Simulation summary

At the DFT-PBEsol level, YRu2Si2 (space group I4/mmm) shows a cell volume of 162.6 Å³ and a number of formula units Z of 2.

According to BLYP, Mo3W (space group Pm-3n, #223) has a cell volume of 134.4 Å³ and a number of formula units Z of 2.

According to DFT-r2SCAN, Sc4SiGeS2 (space group P2/m, #10) has a cell volume of 155.3 Å³ and a number of formula units Z of 1.

According to DFT-r2SCAN, Ta2VCdP2S2 (space group R-3m, #166) has a cell volume (hexagonal axes) of 430.3 Å³, a number of atoms in the cell of 24 and a volume per atom of 17.93 Å³.

At the MACE-MPA-0 (machine-learned potential) level, BaWO4 (space group I41/amd, #141) shows a cell volume of 485.0 Å³, a number of formula units Z of 4 and a volume per atom of 20.21 Å³.

According to r2SCAN+D3(BJ), C24H15F6O8PTe8 (space group P-1, #2) has a cell volume (62 atoms) of 815.0 Å³ and a volume per atom of 13.14 Å³.

At the vdW-DF-C09 level, MgCdSe2 (space group P-4m2, #115) shows a cell volume (8 atoms) of 220.7 Å³.

According to DFT-r2SCAN, Cr3TcO8 (space group Cmmm) has a cell volume of 237.4 Å³ and a number of atoms in the cell of 24.

According to DFT-r2SCAN, Hf2O(PO4)2 (space group Cmce) has a cell volume of 677.0 Å³ and a number of formula units Z of 4.

According to DFT-r2SCAN, Sc5Ni (space group C2/m, #12) has a cell volume of 261.8 Å³ and a number of atoms in the cell of 12.

At the r2SCAN+D4 level, Bi3SbS6 (space group P21/m, #11) shows a cell volume (Z = 2) of 510.6 Å³.

At the ADP (force field) level, Nb (space group Fd-3m) shows a cell volume of 448.2 Å³ and a number of atoms in the cell of 24.

According to PET-OMat-S (machine-learned potential), CuZn (space group P4/mmm, #123) has a cell volume of 25.91 Å³, a number of formula units Z of 1 and a volume per atom of 12.96 Å³.

According to DFT-r2SCAN, RbIn2Cl2F5 (space group I4/mmm, #139) has a cell volume (Z = 2) of 418.2 Å³.

According to MACE-MPA-0 (machine-learned potential), TaRu3 (space group P63/mmc) has a cell volume of 119.2 Å³, a number of atoms in the cell of 8 and a volume per atom of 14.90 Å³.

According to DFT-PBEsol, MnTh2N4 (space group I4/mmm) has a cell volume of 175.4 Å³ and a number of atoms in the cell of 14.

According to PET-OMat-S (machine-learned potential), Ga2AsBi (space group P-4m2, #115) has a cell volume (Z = 1) of 114.2 Å³.

At the SCAN level, ZrInSe (space group P4/nmm, #129) shows a cell volume (6 atoms) of 129.2 Å³.

At the DFT-PBEsol level, Li2TaNbO6 (space group R3) shows a cell volume (hexagonal axes) of 314.8 Å³ and a number of formula units Z of 3.

At the DFT-PBE level, LuAl3O6 (space group R-3, #148) shows a cell volume (hexagonal axes, Z = 6) of 594.3 Å³ and a volume per atom of 9.904 Å³.

At the MACE-MPA-0 (machine-learned potential) level, Ga4AlAsP4 (space group Imm2) shows a cell volume of 427.6 Å³ and a number of formula units Z of 2.

According to DFT-PBEsol, ScNiNSe (space group P4/mmm) has a cell volume (Z = 1) of 55.61 Å³.

At the DFT-PBEsol level, Mg6SeS5 (space group P-62m, #189) shows a cell volume of 215.4 Å³ and a number of formula units Z of 1.

According to DFT-r2SCAN, Ba2MgSe2Cl2 (space group I4/mmm, #139) has a cell volume of 428.8 Å³, a number of atoms in the cell of 14 and a volume per atom of 30.63 Å³.